1. AgCu5 in P4/mmm, -0.75% uniaxial deformation along [110]: LDA DOS within ~0.2 eV of EF 0.286 states/eV per atom
2. InScCu2O2Te2 in P4mm, at 5 GPa: HSE DOS within ~0.2 eV of EF 0.188 states/eV per atom